Computed values

C5H12N2S (P21/c) was studied in rVV10, where its min. optical phonon freq. at Γ (imag. as negative) equals 37.57 cm-1. MgTi2O4 (Fd-3m) (+3% biaxial strain in the (110) plane) was studied in r2SCAN, where its min. optical phonon freq. at Γ (imag. as negative) equals 177.9 cm-1.